First-principles data

Cs<sub>6</sub>CdF<sub>8</sub> (R-3) by r2SCAN => DOS effective mass m<sub>d</sub>* of the conduction band 0.52 m0, effective density of states in the conduction band at 300 K 9.3e+18 cm^-3, splitting between the lowest and second-lowest conduction bands 1.11 eV, effective mass of a hole (m*<sub>h</sub>) 26 m0, valence-band density-of-states effective mass 21 m0, valence band effective density of states N<sub>v</sub> at 300 K 2.5e+21 cm^-3
BaPtF (R-3m) by r2SCAN => DOS effective mass m<sub>d</sub>* of the conduction band 0.37 m0, effective density of states in the conduction band at 300 K 5.7e+18 cm^-3, splitting between the lowest and second-lowest conduction bands 2.81 eV, effective mass of a hole (m*<sub>h</sub>) 1.0 m0, valence-band density-of-states effective mass 5.4 m0, valence band effective density of states N<sub>v</sub> at 300 K 3.1e+20 cm^-3